Computed values

SiC [P4122] / HSE06 / volume of the unit cell (Z = 4) 87.62 Å³
SrBe2P2 [I4/mmm] / HSE06 / volume of the unit cell 167.1 Å³ / number of atoms in the cell 10